tetragonal PdNiIn (space group P4/nmm), lattice parameters set to PdNiGe values / PBEsol (remark: without LO-TO splitting) / top optical phonon 301 cm-1